Simulation summary

| Crystal | Space group | Method | Result |
|---|---|---|---|
| ZnIn2Ga8 | P4/mmm | DFT-r2SCAN | closest Zn–Ga contact distance 2.61 Å; closest Ga–Ga contact distance 2.74 Å; closest In–Ga contact distance 3.00 Å |
| AgInZrS4 | Imma | DFT-r2SCAN | closest Ag–S contact distance 2.51 Å; closest Zr–S contact distance 2.57 Å; closest In–S contact distance 2.60 Å |
| HfFeH3 | Cmcm | DFT-r2SCAN | closest Fe–H contact distance 1.58 Å; closest Hf–H contact distance 2.14 Å |
| BaAg8Se6 | R-3 | r2SCAN+rVV10 | closest Ag–Se contact distance 2.59 Å; closest Ba–Se contact distance 3.25 Å |